Computed values

PET-MAD-S 1.6 (machine-learned potential) predicts that CdSi in Cmcm, orthorhombic has a volume of the unit cell (Z = 4) of 177.7 Å³. r²SCAN gives Pt3Mg2In in P4/mmm, tetragonal a volume of the unit cell of 97.90 Å³, a number of atoms in the cell of 6 and a volume per atom of 16.32 Å³. r2SCAN+rVV10 predicts that Cd2GeSiP4 in I-4, tetragonal has a volume of the unit cell of 346.8 Å³ and a number of formula units Z of 2. r²SCAN gives AlB3N3P in R3m, rhombohedral a volume of the unit cell (hexagonal axes, 24 atoms) of 205.1 Å³. r2SCAN-L predicts that wurtzite MgTe in P63mc has a volume of the unit cell (Z = 2) of 133.4 Å³ and a volume per atom of 33.34 Å³. r²SCAN predicts that α-zirconium in P63/mmc, hexagonal has a volume of the unit cell of 47.02 Å³ and a number of atoms in the cell of 2. revTPSS predicts that B2 ScRu in Pm-3m, cubic has a volume of the unit cell (2 atoms) of 32.10 Å³. r2SCAN+rVV10 predicts that KLi2LaCl6 in P312, trigonal has a volume of the unit cell (10 atoms) of 261.5 Å³. r²SCAN predicts that SrMgGe in P-62m has a volume of the unit cell of 232.8 Å³ and a number of formula units Z of 3. GGA-PBEsol gives Co3PtCu4 in P2/m a volume of the unit cell of 92.70 Å³, a number of formula units Z of 1 and a volume per atom of 11.59 Å³. r2SCAN+rVV10 gives Bi4P3Te in Pm, monoclinic a volume of the unit cell (Z = 1) of 222.3 Å³. MACE-MPA-0 (machine-learned potential) predicts that WPtSi in Cmcm, orthorhombic (remark: doubtful: it relaxed to a cell whose proportions differ from the given one's by over 8%) has a volume of the unit cell (12 atoms) of 179.6 Å³. optB88-vdW gives platinum diantimonide in Fm-3m, cubic a volume of the unit cell (12 atoms) of 295.1 Å³ and a volume per atom of 24.59 Å³. GGA-PBEsol gives Ba6La2Au3 in R-3m a volume of the unit cell (hexagonal axes, Z = 3) of 1488 Å³. r2SCAN+rVV10 predicts that TeSe in P4/nmm, tetragonal has a volume of the unit cell (Z = 2) of 118.0 Å³. PET-OMat-S (machine-learned potential) gives CuRh4Ti5 in P4/mmm, tetragonal a volume of the unit cell (10 atoms) of 148.9 Å³ and a volume per atom of 14.89 Å³.